Simulation summary

1. 2H-S2Sn, F incorporated on the S sublattice: DD-RSH-CAM (remark: further charges may be stable) ε(+1/0) − E_v 2.25 eV, E_c − ε(+1/0) 0.44 eV, ε(0/-1) − E_v 2.47 eV, E_c − ε(0/-1) 0.22 eV
2. tetragonal CoNi4 (space group No. 87): PBEsol+DMFT long-time d-shell moment in the paramagnet (maximum over sites) 1.307 μB, highest instantaneous on-site magnetic moment of the d electrons 1.763 μB, quasiparticle mass renormalisation 2.717
3. monoclinic O3SiSn (space group No. 13): r2SCAN Pugh's ductility index (B/G) 1.32, longitudinal elastic wave velocity (v_l) 4.53 km/s, transverse sound velocity 2.78 km/s, v_m 3.07 km/s, θ_Debye 372 K, κ_ph,min 0.93 W/(m·K)
4. MgSb2Se4 (space group C2/m), holes: HSE06 + spin-orbit coupling Seebeck coefficient α for a doping density of 1e+18/cm³ at 600 K 565 μV K⁻¹, Seebeck coefficient α for a doping density of 1e+19/cm³ at 600 K 367 μV K⁻¹, Seebeck coefficient α for a doping density of 1e+20/cm³ at 600 K 182 μV K⁻¹, Seebeck coefficient α for a doping density of 1e+21/cm³ at 600 K 79 μV K⁻¹
5. La5CuTi2O7S5 (space group Pnma): HSE06 calculated direct gap E_g^dir 2.47 eV, calculated E_gap with SO coupling 2.43 eV; vs measured: band gap = 1.9 eV
6. tetragonal Br4CuMn (space group No. 82): r2SCAN magnetic moment 0.67 μ_B/atom
7. monoclinic NpPb2Rb3Se6 (space group No. 12): r2SCAN+rVV10 Pb magnetic moment -0.03 μB, Np magnetic moment 2.92 μB
8. monoclinic AgPdSe4 (space group No. 13): r2SCAN unscreened plasma frequency 2.50 eV, root mean square (RMS) electron velocity on the Fermi surface 2.69 ×10⁵ m/s, electrical resistivity times electron MFP 23.8 ×10⁻¹⁶ Ω m², minimum unscreened plasma frequency 2.18 eV, largest principal plasma frequency 2.81 eV, figure of merit ρλ along the optimal transport axis 20.7 ×10⁻¹⁶ Ω m²